{"formula": "In6PtSr2", "sg": "P-3m1", "xc": "DFT-PBEsol", "formation enthalpy [eV per atom]": -0.45}
{"formula": "CuNCO", "sg": "P21/m", "xc": "PBEsol+D3(BJ)", "remark": "doubtful", "harmonic mean of the directional hole effective masses [m_0]": 1.590}
{"formula": "Sn4Pt2Cr", "sg": "R-3m", "xc": "r2SCAN + spin-orbit coupling", "orbital magnetic moment of chromium with spins along c [μB]": -0.018}
{"formula": "glassy Si0.55Al0.45O1.775", "xc": "r2SCAN+rVV10", "remark": "a learned potential made the glass", "density ρ [g/cc]": 2.572, "elastic modulus (E) [GPa]": 87.500, "average cation coordination": 4.164, "average nearest-neighbor bond length [Å]": 1.701, "E_form [eV per atom]": -3.027}